Simulation summary

[r2SCAN] Al₂Os₂Y₂B (I4/mmm): E_hull (compound itself excluded from the hull) = 24 meV/atom